Calculated properties

When CO2 (space group Pbcn) is calculated with r²SCAN, the net magnetisation is 0.00 μB per formula unit.
We ran LAK on PtCo3Al4 (space group Im-3m) (remark: another spin order may be lower) and found that its net magnetisation is 2.18 μB per formula unit.
We ran PBEsol on LaCoO3 (space group Imma) (remark: another spin order may be lower) and found that its net magnetisation is 1.27 μB per formula unit.
We ran r2SCAN+U on Li2Mn3TiO8 (space group C2/m) and found that its net magnetisation is 0.00 μB per formula unit.
When Ta3B4C (space group P63/mmc) is calculated with r²SCAN, the net magnetisation is 0.00 μB per formula unit.
When SrCaYRuO6 (space group Pc) is calculated with r²SCAN, the net magnetisation is 0.00 μB per formula unit.
We ran HSE06 on GaAlN2 (space group P-4m2) and found that its net magnetisation is 0.00 μB per formula unit.
We ran r2SCAN+rVV10 on MgZn(OH)4 (space group P2/m) and found that its net magnetisation is 0.00 μB per formula unit.
When MgSiO3 post-perovskite (space group Cmcm) is calculated with r2SCAN0, the net magnetisation is 0.00 μB per formula unit.
When Zr2V3Si4 (space group Pnma) is calculated with r²SCAN, the net magnetisation is 0.00 μB per formula unit.
We ran r2SCAN+rVV10 on KBS2 (space group C2/c) and found that its net magnetisation is 0.00 μB per formula unit.
We ran r²SCAN on Zr2Si2SbTe (space group P4/nmm) and found that its net magnetisation is 0.00 μB per formula unit.